First-principles data

monoclinic PuBrCl₂ [Cc]; r2SCAN+rVV10; energy above hull (E_hull) 87 meV/atom; crystal binding energy relative to isolated atoms 4.19 eV/atom; ρ 5.05 g cm⁻³; DFT+SOC formation energy -2.203 eV/atom
monoclinic BaTe₃O₇ [P2₁/c]; DFT-r2SCAN; energy above hull (E_hull) 0.0 meV/atom; crystal binding energy relative to isolated atoms 4.17 eV/atom; ρ 5.73 g cm⁻³; DFT+SOC formation energy -1.547 eV/atom
monoclinic AcBa₂KO₄ [P2/m]; DFT-r2SCAN; energy above hull (E_hull) 61 meV/atom; crystal binding energy relative to isolated atoms 5.18 eV/atom; ρ 6.18 g cm⁻³; DFT+SOC formation energy -2.706 eV/atom
monoclinic WBa₅N₅ [C2/m]; r2SCAN+rVV10; energy above hull (E_hull) 3 meV/atom; crystal binding energy relative to isolated atoms 4.99 eV/atom; ρ 5.48 g cm⁻³; DFT+SOC formation energy -1.029 eV/atom
rhombohedral MgCuF₆ [R3̄]; DFT-r2SCAN; energy above hull (E_hull) 86 meV/atom; crystal binding energy relative to isolated atoms 3.55 eV/atom; ρ 3.71 g cm⁻³
Ca3Ti2O7 [Pbcn]; DFT-r2SCAN; energy above hull (E_hull) 13 meV/atom; crystal binding energy relative to isolated atoms 6.36 eV/atom; ρ 3.80 g cm⁻³; vs lab value: Ca3Ti2O7 (Cmc21): density 3.75 g/cm³ (annealed at 1200 C)
orthorhombic Fe₂La₂S₅ [Cmc2₁]; DFT-r2SCAN; energy above hull (E_hull) 23 meV/atom; crystal binding energy relative to isolated atoms 5.17 eV/atom; ρ 4.90 g cm⁻³; vs lab value: density 4.84 g/cm³ (orthorhombic, X-ray density, X-ray diffraction)
triclinic Cs₂Pu₃O₁₄Se₂ [P1̄]; r2SCAN+U; energy above hull (E_hull) 39 meV/atom; ρ 5.65 g cm⁻³
monoclinic HoTl₃Sb₂Se₆ [C2/m]; r2SCAN+rVV10 (remark: 4f levels left out); energy above hull (E_hull) 5 meV/atom; ρ 7.32 g cm⁻³; DFT+SOC formation energy -0.758 eV/atom
rhombohedral LaAg₂NaCl₆ [R3̄]; r2SCAN+rVV10; energy above hull (E_hull) 73 meV/atom; crystal binding energy relative to isolated atoms 3.73 eV/atom; ρ 3.73 g cm⁻³
monoclinic K₂CdN₁₂ [C2/m]; DFT-r2SCAN; energy above hull (E_hull) 208 meV/atom; crystal binding energy relative to isolated atoms 3.92 eV/atom; ρ 2.49 g cm⁻³
tetragonal Mg₂NaRbAs₂ [P4mm]; r2SCAN+rVV10; energy above hull (E_hull) 32 meV/atom; crystal binding energy relative to isolated atoms 2.73 eV/atom; ρ 3.22 g cm⁻³
monoclinic CuGe₂P₃ [Cc]; DFT-r2SCAN; energy above hull (E_hull) 0.0 meV/atom; crystal binding energy relative to isolated atoms 3.78 eV/atom; ρ 4.37 g cm⁻³; vs lab value: CuGe2P3 (phase not stated): density 4.318 g/cm³
triclinic TiNa₃KO₄ [P1̄]; DFT-r2SCAN; energy above hull (E_hull) 5 meV/atom; crystal binding energy relative to isolated atoms 4.54 eV/atom; ρ 2.59 g cm⁻³
monoclinic SnTiRbCl₆ [C2]; r2SCAN+U+rVV10; energy above hull (E_hull) 49 meV/atom; ρ 2.82 g cm⁻³; DFT+SOC formation energy -1.710 eV/atom
monoclinic Ag₆Ge₂O₇ [P2₁]; DFT-r2SCAN; energy above hull (E_hull) 17 meV/atom; crystal binding energy relative to isolated atoms 3.80 eV/atom; ρ 6.89 g cm⁻³
orthorhombic C₅H₅Cl₂N₃ [Iba2]; r2SCAN+rVV10; energy above hull (E_hull) 211 meV/atom; crystal binding energy relative to isolated atoms 4.65 eV/atom; ρ 1.83 g cm⁻³
monoclinic ZnCsPO₄; DFT-r2SCAN; energy above hull (E_hull) 0.0 meV/atom; crystal binding energy relative to isolated atoms 4.73 eV/atom; ρ 4.18 g cm⁻³
monoclinic Y₂PrTl₃Te₆ [C2/m]; r2SCAN+rVV10 (remark: 4f levels left out); energy above hull (E_hull) 3 meV/atom; ρ 6.74 g cm⁻³; DFT+SOC formation energy -1.208 eV/atom
C14H14Cl2CuN2O [P21]; r2SCAN+rVV10; energy above hull (E_hull) 173 meV/atom; crystal binding energy relative to isolated atoms 4.91 eV/atom; ρ 1.73 g cm⁻³
double perovskite WCaBa₂O₆ [Fm3̄m]; DFT-r2SCAN; energy above hull (E_hull) 0.0 meV/atom; crystal binding energy relative to isolated atoms 6.19 eV/atom; ρ 6.65 g cm⁻³; DFT+SOC formation energy -3.066 eV/atom
AgMnSe2 [Pm]; DFT-r2SCAN; energy above hull (E_hull) 37 meV/atom; crystal binding energy relative to isolated atoms 3.29 eV/atom; ρ 6.05 g cm⁻³
triclinic CuCeNa₂Cl₈ [P1̄]; r2SCAN+rVV10; energy above hull (E_hull) 53 meV/atom; crystal binding energy relative to isolated atoms 3.59 eV/atom; ρ 2.93 g cm⁻³
rhombohedral ZnTe [R3̄m]; r2SCAN+rVV10; energy above hull (E_hull) 105 meV/atom; crystal binding energy relative to isolated atoms 2.52 eV/atom; ρ 5.74 g cm⁻³; DFT+SOC formation energy -0.420 eV/atom; vs lab value: ZnTe (F-43m): cohesive energy 2.28 eV per atom, formation enthalpy -119.3 kJ/mol, or -0.6182 eV/atom (298 K); ZnTe (zincblende, F-43m): density 5.7 g/cm³
BaCu(SeO3)2 [Pmn21]; r2SCAN+U; energy above hull (E_hull) 6 meV/atom; ρ 4.77 g cm⁻³
trigonal MgCeTlCl₆ [P3̄1c]; r2SCAN+U; energy above hull (E_hull) 47 meV/atom; ρ 3.40 g cm⁻³
KNa2AlH6 [R3]; DFT-r2SCAN; energy above hull (E_hull) 61 meV/atom; crystal binding energy relative to isolated atoms 2.30 eV/atom; ρ 1.46 g cm⁻³
Sr3OTe2 [C2/c]; r2SCAN+rVV10; energy above hull (E_hull) 53 meV/atom; crystal binding energy relative to isolated atoms 4.60 eV/atom; ρ 4.69 g cm⁻³; DFT+SOC formation energy -2.316 eV/atom
monoclinic AuYS₂ [C2/c]; r2SCAN+rVV10; energy above hull (E_hull) 65 meV/atom; crystal binding energy relative to isolated atoms 5.05 eV/atom; ρ 5.95 g cm⁻³; DFT+SOC formation energy -1.461 eV/atom
orthorhombic K₂Se [Pnma]; r2SCAN+rVV10; energy above hull (E_hull) 0.0 meV/atom; crystal binding energy relative to isolated atoms 2.80 eV/atom; ρ 2.62 g cm⁻³; vs lab value: K2Se (Fm-3m): cohesive energy 2.7 eV per atom (heats of formation); K2Se (phase not stated): density 2.29 g/cm³ (cubic)
tetragonal CsCO [I4/mmm]; DFT-r2SCAN; energy above hull (E_hull) 338 meV/atom; crystal binding energy relative to isolated atoms 4.65 eV/atom; ρ 4.14 g cm⁻³
RbNbB2O6 [Pmn21]; DFT-r2SCAN; energy above hull (E_hull) 0.0 meV/atom; crystal binding energy relative to isolated atoms 6.36 eV/atom; ρ 3.49 g cm⁻³